Calculated properties

Formula & Space group & Method & Bulk modulus [GPa] \\
\hline
TiTaMo4 & Cmmm & DFT-r2SCAN & 229 \\